DFT results

* HfRuIrTl (F4̄3m, cubic), on the lattice of HfRuIrAl: PBEsol+DMFT electronic specific heat coefficient 1.060 mJ/(mol K²)
* Hf5MoN6 (P-62m): PBEsol+DMFT electronic specific heat coefficient 10.63 mJ/(mol K²)
* PtPdSb4 (P4/mmm): PBEsol+DMFT electronic specific heat coefficient 4.668 mJ/(mol K²)
* zincblende CoN, at 3 GPa: PBEsol+DMFT electronic specific heat coefficient 4.978 mJ/(mol K²)
* ZrCoAs (P4/nmm), on the lattice of ZrIrAs: PBEsol+DMFT electronic specific heat coefficient 11.100 mJ/(mol K²)
* NiPtSi2 (Pmn21): PBEsol+DMFT electronic specific heat coefficient 2.684 mJ/(mol K²)
* BaRhSnGe₂ (I4mm, tetragonal): PBEsol+DMFT electronic specific heat coefficient 4.325 mJ/(mol K²)
* TiTaSi (P4/nmm): PBEsol+DMFT electronic specific heat coefficient 4.482 mJ/(mol K²)
* (110) TaRu₃Al₂ surface (P4/mmm, tetragonal), 4.3 Å film: PBEsol+DMFT electronic specific heat coefficient 23.760 mJ/(mol K²)
* Ti₆Ga₂C (Fm3̄m, cubic): PBEsol+DMFT electronic specific heat coefficient 70.416 mJ/(mol K²)
* ScNi₄Ag (F4̄3m, cubic): PBEsol+DMFT electronic specific heat coefficient 33.990 mJ/(mol K²)
* VS2 (R-3m), on the lattice of TaS2: PBEsol+DMFT electronic specific heat coefficient 19.932 mJ/(mol K²)
* Pt₅NiGeSi₂ (I4̄m2, tetragonal): PBEsol+DMFT electronic specific heat coefficient 6.867 mJ/(mol K²)
* NiAuSn (I4/mmm, tetragonal): PBEsol+DMFT electronic specific heat coefficient 6.201 mJ/(mol K²)
* PtRu (R3̄m, rhombohedral): PBEsol+DMFT electronic specific heat coefficient 8.756 mJ/(mol K²)
* Zr₆CrAs₂ (P6̄2m, hexagonal), at 20 GPa: PBEsol+DMFT electronic specific heat coefficient 15.381 mJ/(mol K²)